| Crystal | Symmetry | Method | Result |
|---|---|---|---|
| rhombohedral Ca2MgCu3 | R-3m | r2SCAN meta-GGA | Ca-site V_zz 0.36 ×10²¹ V/m²; calcium electric field gradient (EFG) asymmetry parameter 0.00; unsigned quadrupole coupling constant (QCC) of Ca 0.359 MHz; highest NQR transition frequency for Ca 0.077 MHz; Mg-site V_zz -0.75 ×10²¹ V/m²; magnesium electric field gradient (EFG) asymmetry parameter 0.00 |
| tetragonal Ag4ZrS4 | I-42m | r2SCAN meta-GGA | Zr-site V_zz 2.21 ×10²¹ V/m²; zirconium electric field gradient (EFG) asymmetry parameter 0.00; unsigned quadrupole coupling constant (QCC) of Zr 9.39 MHz; highest NQR transition frequency for Zr 2.82 MHz; S-site V_zz -2.04 ×10²¹ V/m²; sulfur electric field gradient (EFG) asymmetry parameter 0.11 |
| orthorhombic Sr2Ni5Ge4 | Fmmm | r2SCAN meta-GGA | Sr-site V_zz 5.33 ×10²¹ V/m²; strontium electric field gradient (EFG) asymmetry parameter 0.47; unsigned quadrupole coupling constant (QCC) of Sr 39.3 MHz; highest NQR transition frequency for Sr 6.44 MHz; Ge-site V_zz -7.95 ×10²¹ V/m²; germanium electric field gradient (EFG) asymmetry parameter 0.89 |
| orthorhombic NdScO3 (neodymium scandate) | Pnma | r2SCAN meta-GGA | Sc-site V_zz -0.82 ×10²¹ V/m²; scandium electric field gradient (EFG) asymmetry parameter 0.86; unsigned quadrupole coupling constant (QCC) of Sc 4.38 MHz; highest NQR transition frequency for Sc 0.864 MHz |